Simulation summary

HgZn4Se2Te3 in R3m by mBEEF (remark: doubtful: it includes the strain energy of another functional's geometry) => formation energy per atom -0.49 eV per atom